First-principles data

With r²SCAN+D4, for the best-conducting or the mean polarisation, we obtain for Y$_2$Hg$_9$Ge$_4$F$_{24}$ in P$\bar{1}$ an energy of the lowest plasmon for the best-conducting or the mean polarisation of 4.30 eV. With r²SCAN+rVV10, for the best-conducting or the mean polarisation, we obtain for In$_7$Se$_2$S$_7$ in C2/m an energy of the lowest plasmon for the best-conducting or the mean polarisation of 1.65 eV.